Calculated properties

1. Nb2Cs5S4Cl9 (Immm, #71), missing Cl atom, site 8l at 0 0.25 0.13: DFT-HSE06 (0/+) level relative to the valence band maximum 0.98 eV, (0/+) level's depth below the conduction band minimum 1.71 eV, (−/0) level relative to the valence band maximum 1.65 eV, (−/0) level's depth below the conduction band minimum 1.04 eV
2. wurtzite gallium mononitride (P6_3mc, #186), Ga self-interstitial paired with P at the N position: DFT-HSE06 (+/3+) level relative to the valence band maximum 1.97 eV, (+/3+) level's depth below the conduction band minimum 1.22 eV
3. CdCu2GeTeS3 (Cm, #8), missing Ge atom: r2SCAN with HSE06 band edges (+/2+) level relative to the valence band maximum 0.55 eV, (+/2+) level's depth below the conduction band minimum 0.65 eV
4. barium aluminum fluoride Ba3Al2F12 (Pnnm, #58), F self-interstitial: DFT-HSE06 (0/+) level relative to the valence band maximum 1.22 eV, (0/+) level's depth below the conduction band minimum 7.99 eV, (−/0) level relative to the valence band maximum 2.33 eV, (−/0) level's depth below the conduction band minimum 6.88 eV
5. chalcopyrite cadmium silicon diphosphide, Ce at the Cd position: r2SCAN with HSE06 band edges (0/+) level relative to the valence band maximum 1.93 eV, (0/+) level's depth below the conduction band minimum 0.08 eV
6. Mg2ZnO3 (Cmc21), Cl on O's site, site 4a at 0 0.33 0.89: DFT-HSE06 (0/+) level relative to the valence band maximum 4.19 eV, (0/+) level's depth below the conduction band minimum 0.11 eV
7. Rb2K2OI2 (I4/mmm), Ba on K's site: DFT-HSE06 (remark: further charges may be stable) (0/+) level relative to the valence band maximum 2.30 eV, (0/+) level's depth below the conduction band minimum 0.14 eV
8. ZnGa2S4 (P-42m), Co on Zn's site: DFT-HSE06 (0/+) level relative to the valence band maximum 0.05 eV, (0/+) level's depth below the conduction band minimum 3.12 eV, (−/0) level relative to the valence band maximum 2.92 eV, (−/0) level's depth below the conduction band minimum 0.25 eV
9. InAlP2 (I-42d), Mg on Al's site: r2SCAN with HSE06 band edges (−/0) level relative to the valence band maximum 0.15 eV, (−/0) level's depth below the conduction band minimum 2.20 eV
10. hafnium(IV) oxide (HfO2) (Pca2_1, #29), Y at the Hf position paired with Ta at the Hf position: DFT-r2SCAN (remark: some electrons of Ta_Hf–Y_Hf(-3) may be the host's own) (3−/−) level relative to the valence band maximum 4.50 eV
11. BeCu2SiS4 (I-42m, #121), Al at the Be position: DD-RSH-CAM (−/+) level relative to the valence band maximum 2.63 eV, (−/+) level's depth below the conduction band minimum 0.66 eV
12. lanthanum gallium tin oxide La3Ga5SnO14 (P321, #150), Mg at the Ga position, site 3f at 0.76 0 0.5: DFT-HSE06 (remark: By its imaginary polar vibration the perfect crystal would distort at 0 K, and these numbers are for the undistorted form) (0/+) level relative to the valence band maximum 0.95 eV, (0/+) level's depth below the conduction band minimum 4.22 eV, (−/0) level relative to the valence band maximum 1.02 eV, (−/0) level's depth below the conduction band minimum 4.16 eV
13. K3CO3F (R-3c, #167), K self-interstitial: DFT-HSE06 (remark: further charges may be stable) (0/+) level relative to the valence band maximum 5.25 eV, (0/+) level's depth below the conduction band minimum 0.62 eV
14. potassium cadmium antimonide KCdSb (P4/nmm, #129), Cd-on-Sb antisite: DFT-HSE06 (0/+) level relative to the valence band maximum 0.36 eV, (0/+) level's depth below the conduction band minimum 0.01 eV
15. In4As3P (P-43m), O on P's site: r2SCAN+rVV10 with HSE06 band edges (0/+) level relative to the valence band maximum 0.65 eV, (0/+) level's depth below the conduction band minimum 0.00 eV
16. clinopyroxene zinc metasilicate (C2/c, #15), Si self-interstitial: DFT-HSE06 (2+/4+) level relative to the valence band maximum 3.08 eV, (2+/4+) level's depth below the conduction band minimum 2.46 eV
17. zircon (ZrSiO4), F at the O position: DFT-HSE06 (remark: the host may rearrange around F_O(-1)) (−/+) level relative to the valence band maximum 5.41 eV, (−/+) level's depth below the conduction band minimum 1.04 eV
18. lanthanum(III) selenite (La2(SeO3)3) (Pnma, #62), missing O atom, site 8d at 0.07 0.04 0.85: DD-RSH-CAM (remark: further charges may be stable) (+/2+) level relative to the valence band maximum 2.46 eV, (+/2+) level's depth below the conduction band minimum 4.11 eV, (0/+) level relative to the valence band maximum 3.24 eV, (0/+) level's depth below the conduction band minimum 3.32 eV
19. B2CS (I-42d, #122), Si at the B position: r2SCAN with HSE06 band edges (0/+) level relative to the valence band maximum 2.15 eV, (0/+) level's depth below the conduction band minimum 0.07 eV
20. Ta6O13(TeO3)2 (P63/m), Te on Ta's site: DFT-HSE06 (−/+) level relative to the valence band maximum 2.51 eV, (−/+) level's depth below the conduction band minimum 1.82 eV
21. Ca2LaNbO6 (Pc), Ca on La's site: r2SCAN with HSE06 band edges (−/0) level relative to the valence band maximum 1.02 eV, (−/0) level's depth below the conduction band minimum 4.08 eV
22. Mg6Se5S (C2/m, #12), missing Se atom, site 4g at 0 0.33 0: DFT-HSE06 (remark: further charges may be stable) (+/2+) level relative to the valence band maximum 2.10 eV, (+/2+) level's depth below the conduction band minimum 0.68 eV, (0/+) level relative to the valence band maximum 2.20 eV, (0/+) level's depth below the conduction band minimum 0.57 eV
23. YVO4 (I41/amd), interstitial V: r2SCAN with HSE06 band edges (remark: further charges may be stable) (+/2+) level relative to the valence band maximum 3.36 eV, (+/2+) level's depth below the conduction band minimum 1.13 eV
24. Ca3B2N4 (Pnnm, #58), C at the N position, site 4g at 0.08 0.75 0: DFT-HSE06 (0/+) level relative to the valence band maximum 0.53 eV, (0/+) level's depth below the conduction band minimum 3.04 eV, (−/0) level relative to the valence band maximum 1.35 eV, (−/0) level's depth below the conduction band minimum 2.22 eV
25. Bi2P4O13 (C2/c, #15), interstitial H: r2SCAN with HSE06 band edges (−/+) level relative to the valence band maximum 4.00 eV, (−/+) level's depth below the conduction band minimum 2.33 eV
26. SnCdAg2SeS3 (Cm, #8), F at the Se position: r2SCAN+rVV10 with HSE06 band edges (−/+) level relative to the valence band maximum 0.90 eV, (−/+) level's depth below the conduction band minimum 0.22 eV
27. bismuth silicon oxide (Bi12SiO20) (I23, #197), P at the Si position: DFT-HSE06 (0/+) level relative to the valence band maximum 3.61 eV, (0/+) level's depth below the conduction band minimum 0.00 eV
28. orthorhombic TiLa2O5, Mg at the La position, site 4c at 0.1 0.25 0.22: DD-RSH-CAM (+/2+) level relative to the valence band maximum 1.91 eV, (+/2+) level's depth below the conduction band minimum 4.87 eV, (0/+) level relative to the valence band maximum 1.91 eV, (0/+) level's depth below the conduction band minimum 4.87 eV, (−/0) level relative to the valence band maximum 2.09 eV, (−/0) level's depth below the conduction band minimum 4.68 eV
29. YPSe3S (P-1, #2), Br at the Se position, site 2i at 0.43 0.26 0.38: DFT-HSE06 (0/+) level relative to the valence band maximum 1.33 eV, (0/+) level's depth below the conduction band minimum 0.82 eV, (−/0) level relative to the valence band maximum 1.36 eV, (−/0) level's depth below the conduction band minimum 0.79 eV
30. Hf2ON2 (I4/mmm, #139), O self-interstitial: r2SCAN with HSE06 band edges (remark: further charges may be stable) (2−/0) level relative to the valence band maximum 1.68 eV, (2−/0) level's depth below the conduction band minimum 1.34 eV
31. KNaSmTaO5 (P4/nmm), K vacancy: DFT-HSE06 (remark: further charges may be stable; 4f levels left out) (−/0) level relative to the valence band maximum 0.68 eV, (−/0) level's depth below the conduction band minimum 4.39 eV
32. rubidium samarium molybdenum oxide RbSmMo2O8 (Pbcn, #60), Mo-on-Sm antisite: DD-RSH-CAM (remark: 4f levels left out) (2+/3+) level relative to the valence band maximum 1.52 eV, (2+/3+) level's depth below the conduction band minimum 5.58 eV, (+/2+) level relative to the valence band maximum 2.95 eV, (+/2+) level's depth below the conduction band minimum 4.15 eV, (0/+) level relative to the valence band maximum 4.05 eV, (0/+) level's depth below the conduction band minimum 3.05 eV